Simulation summary

Crystal & Space group & System & Theory & Remark & Result \\
\hline
zinc-blende ZnSe & F-43m & Cl_Se-H_i associate & r²SCAN & Cl_Se–H_i(+2) is lower with its parts further apart & metastable (2+/1+) level relative to the valence band maximum 1.19 eV \\
P63mc InN(10-10) on P-3m1 CaCd2Sb2(10-11) & - & - & r2SCAN+rVV10 with HSE06 band edges & - & valence band offset of InN with respect to CaCd2Sb2 -1.28 eV; conduction band offset of InN with respect to CaCd2Sb2 -1.17 eV \\